DFT results

1. monoclinic PdS$_6$Cl$_2$ in P2$_1$/c, monoclinic: vdW-DF3-opt2 density 2.49 g/cm³, energy above competing phases 37 meV/atom
2. orthorhombic cadmium thorium fluoride CdThF$_6$ in Pmma, orthorhombic: r2SCAN meta-GGA density 7.66 g/cm³, cohesive energy 5.23 eV/atom